PET-OMat-S (machine-learned potential) predicts that VWZr (Imma, no. 74) has a unit cell volume (Z = 4) of 212.1 Å³.

r²SCAN+U predicts that NiO₂Sb (R3̄m, no. 166) has a unit cell volume (hexagonal axes, Z = 3) of 155.6 Å³.

GFN1-xTB (tight binding) predicts that ordered Hf₀.₁₂₅Zr₀.₁₂₅Ti₀.₇₅O₂ (Pmmm, no. 47) has a cell volume (24 atoms) of 233.7 Å³ and a volume per atom of 9.737 Å³.

r2SCAN meta-GGA gives BiLi₂SbSe₄ (P2/m, no. 10) a cell volume (8 atoms) of 190.1 Å³ and a volume per atom of 23.77 Å³.

DFT (PBEsol) predicts that Ag₂BiLaO₂Se₂ (P4mm, no. 99) has a volume of the unit cell (Z = 1) of 150.8 Å³.

DFT (PBEsol) predicts that rock-salt LuTe (Fm-3m) has a volume of the conventional unit cell (8 atoms) of 210.5 Å³ and a volume per atom of 26.31 Å³.

rVV10 gives BGaP₂ (P3̄m1, no. 164) (remark: doubtful: it relaxed to a cell whose proportions differ from the given one's by over 8%) a unit cell volume (8 atoms) of 126.8 Å³ and a volume per atom of 15.85 Å³.

r²SCAN+rVV10 gives LiReO₄ (lithium perrhenate) (P31c, no. 159) a unit cell volume (12 atoms) of 263.9 Å³.

r2SCAN meta-GGA predicts that In₁₂Ir₆Sr (R3̄m, no. 166) has a cell volume (hexagonal axes) of 1239 Å³ and a number of atoms in the cell of 57.

r2SCAN meta-GGA predicts that CaFeIn (Imma, no. 74) has a unit cell volume (Z = 48) of 3347 Å³.

DFT (PBEsol) predicts that AlBaGa₂Zn (I4̄m2, no. 119) has a unit cell volume of 214.1 Å³ and a number of atoms in the cell of 10.

r2SCAN meta-GGA gives LiCd7PdRh15O32 (R3m) a unit-cell volume (hexagonal axes, Z = 3) of 2026 Å³.

MACE-MPA-0 (machine-learned potential) gives AuSn₂ (R3̄m, no. 166) (remark: doubtful: it relaxed to a cell whose proportions differ from the given one's by over 8%) a unit cell volume (hexagonal axes) of 236.1 Å³ and a number of formula units Z of 3.

r²SCAN+rVV10 predicts that La₃PtTe₂ (I4/mmm, no. 139) has a unit cell volume (12 atoms) of 385.3 Å³.

r2SCAN meta-GGA gives CrSi (chromium monosilicide) (P2₁3, no. 198) a unit cell volume of 98.72 Å³, a number of formula units Z of 4 and a volume per atom of 12.34 Å³.

r²SCAN+U gives Al₂O₄V (Pnma, no. 62) a unit cell volume (Z = 4) of 286.2 Å³.

rev-vdW-DF2 gives InO₂Ti₄Zn (P6̄m2, no. 187) a unit cell volume of 109.0 Å³ and a number of formula units Z of 1.

DFT (PBEsol) gives AlB₄N₃P₂ (Cm, no. 8) a volume of the conventional unit cell (20 atoms) of 174.1 Å³.

DFT (PBEsol) gives InSb₂Se (P4/mmm, no. 123) a unit cell volume of 106.6 Å³ and a number of formula units Z of 1.

r²SCAN+rVV10 gives Br₆INa₃ (P2₁/c, no. 14) a volume of the unit cell (Z = 2) of 608.0 Å³.

PBEsol+D3(BJ) predicts that BaBiCa (P4/nmm, no. 129) has a cell volume V (Z = 2) of 212.0 Å³.

r²SCAN+rVV10 gives C₆H₄Cl₈N₂P₄ (P2₁/c, no. 14) a unit-cell volume of 877.4 Å³ and a number of formula units Z of 2.

MACE-MPA-0 (machine-learned potential) predicts that Ge₄HfMn₃Ti (Fmm2, no. 42) has a volume of the unit cell (Z = 4) of 540.1 Å³.

DFT (PBEsol) predicts that GaIr (Pnma, no. 62) has a unit cell volume of 117.6 Å³ and a number of formula units Z of 4.

r2SCAN meta-GGA predicts that YGa3N4 (Cm) has a unit-cell volume of 207.7 Å³ and a number of atoms in the cell of 16.

r2SCAN meta-GGA gives GaNb₂Sb₃ (P4̄m2, no. 115) a unit cell volume (6 atoms) of 122.7 Å³.

MACE-MPA-0 (machine-learned potential) predicts that Cu₃HfSe₄Tl (P4̄3m, no. 215) has a unit cell volume (Z = 1) of 246.1 Å³ and a volume per atom of 27.35 Å³.

r2SCAN meta-GGA predicts that AuCuGaInSe₃Te (P1, no. 1) has a unit cell volume of 208.0 Å³ and a number of atoms in the cell of 8.

HSE06 hybrid DFT predicts that Sr4WO7 (P21) has a volume of the unit cell of 373.9 Å³ and a number of atoms in the cell of 24.

r²SCAN+rVV10 gives Ge₃O₈Sr₂ (C2/m, no. 12) a cell volume V (26 atoms) of 325.5 Å³ and a volume per atom of 12.52 Å³.

DFT (PBEsol) predicts that Cs₂F₆LuNa (Fm3̄m, no. 225) has a conventional cell volume of 717.2 Å³, a number of formula units Z of 4 and a volume per atom of 17.93 Å³.

DFT (PBE) gives FeTa₂Tc₃ (P6₃/mmc, no. 194) a volume of the unit cell (12 atoms) of 183.5 Å³.